antiferrodistortive SrTiO3 / DFT (PBE) / volume of the conventional unit cell (Z = 4) 245.1 Å³
Cs10Cu2Te2Se5 [P-3m1, trigonal] / DFT (PBE) / volume of the conventional unit cell (Z = 1) 1001 Å³
Mg2FeRh4Sn [P4/mmm] / DFT (r2SCAN) / volume of the conventional unit cell (8 atoms) 117.5 Å³
LiMg2Sn [Cm, monoclinic] / MACE-MPA-0 (machine-learned potential) / volume of the conventional unit cell 176.9 Å³ / number of formula units Z 2
SbSe2F [Amm2, orthorhombic] / DFT (PBEsol) / volume of the conventional unit cell (16 atoms) 532.8 Å³
KIF6 [R-3, rhombohedral] / PET-MAD-S 1.6 (machine-learned potential) / volume of the conventional unit cell (hexagonal axes, Z = 3) 368.2 Å³
K2PdO2 [Cmc2_1, orthorhombic] / r²SCAN0 / volume of the conventional unit cell 323.8 Å³ / number of formula units Z 4
NbHfC [P3m1, trigonal] / PET-MAD-S 1.6 (machine-learned potential) / volume of the conventional unit cell (3 atoms) 44.95 Å³
Sr2CaSnO [P4/mmm, tetragonal] / DFT (r2SCAN) / volume of the conventional unit cell (Z = 1) 128.4 Å³
HfRuCoP2 [I-4m2, tetragonal] / PET-OMat-S (machine-learned potential) / volume of the conventional unit cell (Z = 2) 136.4 Å³
MgYAuPb [F-43m] / MS2 / volume of the conventional unit cell (16 atoms) 364.8 Å³ / volume per atom 22.80 Å³
MnCuAl [P4/nmm, tetragonal] / MACE-MPA-0 (machine-learned potential) / volume of the conventional unit cell (6 atoms) 72.45 Å³
Mo3OTe3 [R-3, rhombohedral] / DFT (r2SCAN) / volume of the conventional unit cell (hexagonal axes) 1021 Å³ / number of atoms in the cell 42 / volume per atom 24.30 Å³
CaPtCu [Pnma, orthorhombic] / r²SCAN+rVV10 / volume of the conventional unit cell (Z = 4) 222.1 Å³ / volume per atom 18.51 Å³
δ-TiH2 [Fm-3m] / PET-MAD-S 1.6 (machine-learned potential) / volume of the conventional unit cell 86.66 Å³ / number of atoms in the cell 12
Li2TiO3 [C2/m] / DFT (PBE) / volume of the conventional unit cell (Z = 4) 217.0 Å³
rock-salt InN [Fm-3m, cubic] / DFT (LDA) / volume of the conventional unit cell 98.13 Å³ / number of atoms in the cell 8
chalcopyrite AgInTe2 / DFT (r2SCAN) / volume of the conventional unit cell 545.6 Å³ / number of formula units Z 4
Rb4SnS4 [P-43n, cubic] / r²SCAN+rVV10 / volume of the conventional unit cell 2420 Å³ / number of atoms in the cell 72 / volume per atom 33.61 Å³
Al2SiSe [I-42d] / DFT (LDA) / volume of the conventional unit cell (16 atoms) 364.2 Å³
Ca3Ni4Ge4N3 [I4/mmm, tetragonal] / DFT (r2SCAN) / volume of the conventional unit cell 411.9 Å³ / number of atoms in the cell 28
Sc5InN6 [Pmmm, orthorhombic] / hybrid DFT (HSE06) / volume of the conventional unit cell 138.1 Å³ / number of atoms in the cell 12
Eu [Im-3m, cubic] / vdW-DF2 / volume of the conventional unit cell 86.88 Å³ / number of atoms in the cell 2
Sr2MnMoN4 [Pmmn, orthorhombic] / DFT (r2SCAN) / volume of the conventional unit cell (16 atoms) 254.2 Å³